r2SCAN run on Mg2 N8 Si5 (space group Cc, No. 9) finished: isochoric molar heat capacity at 50 K = 12 J/(mol K), isochoric molar heat capacity at 100 K = 56 J/(mol K), isochoric molar heat capacity at 200 K = 147 J/(mol K), isochoric molar heat capacity at 298 K = 216 J/(mol K), isochoric molar heat capacity at 600 K = 315 J/(mol K), isochoric molar heat capacity at 1000 K = 350 J/(mol K)
r2SCAN run on Cu1 In1 Se3 Zr1 (space group Cmcm, No. 63) finished: isochoric molar heat capacity at 50 K = 67.8 J/(mol K), isochoric molar heat capacity at 100 K = 113.4 J/(mol K), isochoric molar heat capacity at 200 K = 138.6 J/(mol K), isochoric molar heat capacity at 298 K = 144.6 J/(mol K), isochoric molar heat capacity at 600 K = 148.2 J/(mol K), isochoric molar heat capacity at 1000 K = 149.4 J/(mol K)
r²SCAN+rVV10 run on O5 Pt1 Se2 (space group C2/c, No. 15) finished: isochoric molar heat capacity at 50 K = 33.6 J/(mol K), isochoric molar heat capacity at 100 K = 68.0 J/(mol K), isochoric molar heat capacity at 200 K = 120.0 J/(mol K), isochoric molar heat capacity at 298 K = 149.6 J/(mol K), isochoric molar heat capacity at 600 K = 183.2 J/(mol K), isochoric molar heat capacity at 1000 K = 193.6 J/(mol K)
r2SCAN run on Co5 Sb5 V4 (space group I-4, No. 82) finished: isochoric molar heat capacity at 50 K = 62 J/(mol K), isochoric molar heat capacity at 100 K = 175 J/(mol K), isochoric molar heat capacity at 200 K = 284 J/(mol K), isochoric molar heat capacity at 298 K = 318 J/(mol K), isochoric molar heat capacity at 600 K = 340 J/(mol K), isochoric molar heat capacity at 1000 K = 346 J/(mol K)
r²SCAN+rVV10 run on Ag1 P1 Rb2 S4 (space group P-1, No. 2) finished: isochoric molar heat capacity at 50 K = 78.4 J/(mol K), isochoric molar heat capacity at 100 K = 124.0 J/(mol K), isochoric molar heat capacity at 200 K = 163.2 J/(mol K), isochoric molar heat capacity at 298 K = 180.0 J/(mol K), isochoric molar heat capacity at 600 K = 193.6 J/(mol K), isochoric molar heat capacity at 1000 K = 197.6 J/(mol K)
r²SCAN+rVV10 run on Bi2 Sn2 Te5 (space group P-3m1, No. 164) finished: isochoric molar heat capacity at 50 K = 139.5 J/(mol K), isochoric molar heat capacity at 100 K = 195.3 J/(mol K), isochoric molar heat capacity at 200 K = 216.9 J/(mol K), isochoric molar heat capacity at 298 K = 220.5 J/(mol K), isochoric molar heat capacity at 600 K = 223.2 J/(mol K), isochoric molar heat capacity at 1000 K = 224.1 J/(mol K)
r2SCAN run on Al1 Ba3 O4 (space group Pnma, No. 62) finished: isochoric molar heat capacity at 50 K = 54.4 J/(mol K), isochoric molar heat capacity at 100 K = 101.6 J/(mol K), isochoric molar heat capacity at 200 K = 145.6 J/(mol K), isochoric molar heat capacity at 298 K = 166.4 J/(mol K), isochoric molar heat capacity at 600 K = 188.8 J/(mol K), isochoric molar heat capacity at 1000 K = 195.2 J/(mol K)
r2SCAN run on half-Heusler MnNiSb (space group F-43m, No. 216) finished: isochoric molar heat capacity at 50 K = 18.3 J/(mol K), isochoric molar heat capacity at 100 K = 46.5 J/(mol K), isochoric molar heat capacity at 200 K = 65.7 J/(mol K), isochoric molar heat capacity at 298 K = 70.5 J/(mol K), isochoric molar heat capacity at 600 K = 73.8 J/(mol K), isochoric molar heat capacity at 1000 K = 74.4 J/(mol K)
r²SCAN+rVV10 run on Ba1 Mg1 Sb2 Sn1 (space group Cmc2_1, No. 36) finished: isochoric molar heat capacity at 50 K = 65.5 J/(mol K), isochoric molar heat capacity at 100 K = 99.5 J/(mol K), isochoric molar heat capacity at 200 K = 117.0 J/(mol K), isochoric molar heat capacity at 298 K = 121.0 J/(mol K), isochoric molar heat capacity at 600 K = 124.0 J/(mol K), isochoric molar heat capacity at 1000 K = 124.5 J/(mol K)
r2SCAN run on matlockite (PbClF) (space group P4/nmm) finished: isochoric molar heat capacity at 50 K = 30.3 J/(mol K), isochoric molar heat capacity at 100 K = 53.4 J/(mol K), isochoric molar heat capacity at 200 K = 67.8 J/(mol K), isochoric molar heat capacity at 298 K = 71.4 J/(mol K), isochoric molar heat capacity at 600 K = 74.1 J/(mol K), isochoric molar heat capacity at 1000 K = 74.4 J/(mol K)
r2SCAN run on Ho2 S4 Sr1 (space group Pnma, No. 62) finished: isochoric molar heat capacity at 50 K = 49.7 J/(mol K), isochoric molar heat capacity at 100 K = 105.7 J/(mol K), isochoric molar heat capacity at 200 K = 149.8 J/(mol K), isochoric molar heat capacity at 298 K = 162.4 J/(mol K), isochoric molar heat capacity at 600 K = 171.5 J/(mol K), isochoric molar heat capacity at 1000 K = 173.6 J/(mol K)
r2SCAN run on Ba2 F4 O3 W1 (space group Cc, No. 9) finished: isochoric molar heat capacity at 50 K = 57 J/(mol K), isochoric molar heat capacity at 100 K = 120 J/(mol K), isochoric molar heat capacity at 200 K = 183 J/(mol K), isochoric molar heat capacity at 298 K = 209 J/(mol K), isochoric molar heat capacity at 600 K = 236 J/(mol K), isochoric molar heat capacity at 1000 K = 244 J/(mol K)
r2SCAN run on Lu2 O5 Ti1 (space group Pnma, No. 62) finished: isochoric molar heat capacity at 50 K = 24.8 J/(mol K), isochoric molar heat capacity at 100 K = 64.8 J/(mol K), isochoric molar heat capacity at 200 K = 122.4 J/(mol K), isochoric molar heat capacity at 298 K = 153.6 J/(mol K), isochoric molar heat capacity at 600 K = 184.8 J/(mol K), isochoric molar heat capacity at 1000 K = 194.4 J/(mol K)
r2SCAN run on atacamite (Cu2(OH)3Cl) finished: isochoric molar heat capacity at 50 K = 27.0 J/(mol K), isochoric molar heat capacity at 100 K = 63.9 J/(mol K), isochoric molar heat capacity at 200 K = 111.6 J/(mol K), isochoric molar heat capacity at 298 K = 140.4 J/(mol K), isochoric molar heat capacity at 600 K = 178.2 J/(mol K), isochoric molar heat capacity at 1000 K = 195.3 J/(mol K)
r2SCAN run on As1 Te1 Ti1 (space group Immm, No. 71) finished: isochoric molar heat capacity at 50 K = 18.3 J/(mol K), isochoric molar heat capacity at 100 K = 45.6 J/(mol K), isochoric molar heat capacity at 200 K = 65.1 J/(mol K), isochoric molar heat capacity at 298 K = 70.2 J/(mol K), isochoric molar heat capacity at 600 K = 73.5 J/(mol K), isochoric molar heat capacity at 1000 K = 74.4 J/(mol K)
r2SCAN run on Ce1 Fe1 Ge3 (space group I4mm, No. 107) finished: isochoric molar heat capacity at 50 K = 41.0 J/(mol K), isochoric molar heat capacity at 100 K = 82.5 J/(mol K), isochoric molar heat capacity at 200 K = 110.0 J/(mol K), isochoric molar heat capacity at 298 K = 117.5 J/(mol K), isochoric molar heat capacity at 600 K = 123.0 J/(mol K), isochoric molar heat capacity at 1000 K = 124.0 J/(mol K)
r2SCAN run on Ba4 Mg1 N6 Si2 (space group Fddd, No. 70) finished: isochoric molar heat capacity at 50 K = 69 J/(mol K), isochoric molar heat capacity at 100 K = 131 J/(mol K), isochoric molar heat capacity at 200 K = 207 J/(mol K), isochoric molar heat capacity at 298 K = 250 J/(mol K), isochoric molar heat capacity at 600 K = 299 J/(mol K), isochoric molar heat capacity at 1000 K = 315 J/(mol K)
r²SCAN+rVV10 run on Ba1 Ca1 S2 (space group R-3m, No. 166) finished: isochoric molar heat capacity at 50 K = 27.2 J/(mol K), isochoric molar heat capacity at 100 K = 63.2 J/(mol K), isochoric molar heat capacity at 200 K = 88.0 J/(mol K), isochoric molar heat capacity at 298 K = 94.0 J/(mol K), isochoric molar heat capacity at 600 K = 98.4 J/(mol K), isochoric molar heat capacity at 1000 K = 99.2 J/(mol K)
r²SCAN+rVV10 run on Br1 Ca2 Cl1 F2 (space group P4mm, No. 99) finished: isochoric molar heat capacity at 50 K = 31.2 J/(mol K), isochoric molar heat capacity at 100 K = 79.8 J/(mol K), isochoric molar heat capacity at 200 K = 123.0 J/(mol K), isochoric molar heat capacity at 298 K = 136.2 J/(mol K), isochoric molar heat capacity at 600 K = 146.4 J/(mol K), isochoric molar heat capacity at 1000 K = 148.2 J/(mol K)
r2SCAN run on palmierite-type Ba3V2O8 finished: isochoric molar heat capacity at 50 K = 74 J/(mol K), isochoric molar heat capacity at 100 K = 146 J/(mol K), isochoric molar heat capacity at 200 K = 217 J/(mol K), isochoric molar heat capacity at 298 K = 254 J/(mol K), isochoric molar heat capacity at 600 K = 299 J/(mol K), isochoric molar heat capacity at 1000 K = 315 J/(mol K)
r²SCAN+rVV10 run on CdIn4I6 (space group P4/mnc) finished: isochoric molar heat capacity at 50 K = 211 J/(mol K), isochoric molar heat capacity at 100 K = 255 J/(mol K), isochoric molar heat capacity at 200 K = 270 J/(mol K), isochoric molar heat capacity at 298 K = 272 J/(mol K), isochoric molar heat capacity at 600 K = 274 J/(mol K), isochoric molar heat capacity at 1000 K = 274 J/(mol K)
r2SCAN run on Na2C2O4N8·3H2O (space group C2, No. 5) finished: isochoric molar heat capacity at 50 K = 75 J/(mol K), isochoric molar heat capacity at 100 K = 160 J/(mol K), isochoric molar heat capacity at 200 K = 260 J/(mol K), isochoric molar heat capacity at 298 K = 332 J/(mol K), isochoric molar heat capacity at 600 K = 460 J/(mol K), isochoric molar heat capacity at 1000 K = 530 J/(mol K)
r²SCAN+U run on Ba2NiTe4O10Cl2 (space group P-1) finished: isochoric molar heat capacity at 50 K = 110 J/(mol K), isochoric molar heat capacity at 100 K = 218 J/(mol K), isochoric molar heat capacity at 200 K = 332 J/(mol K), isochoric molar heat capacity at 298 K = 388 J/(mol K), isochoric molar heat capacity at 600 K = 446 J/(mol K), isochoric molar heat capacity at 1000 K = 464 J/(mol K)
r2SCAN run on B1 La1 N1 Ni1 (space group P4/nmm, No. 129) finished: isochoric molar heat capacity at 50 K = 14.8 J/(mol K), isochoric molar heat capacity at 100 K = 39.6 J/(mol K), isochoric molar heat capacity at 200 K = 68.0 J/(mol K), isochoric molar heat capacity at 298 K = 80.8 J/(mol K), isochoric molar heat capacity at 600 K = 93.2 J/(mol K), isochoric molar heat capacity at 1000 K = 97.2 J/(mol K)